Calculated properties

| crystal | symmetry | theory | unit cell volume (8 atoms) [Å³] |
|---|---|---|---|
| HfV3Ga2C2 | P3m1, trigonal | rev-vdW-DF2 | 103.9 |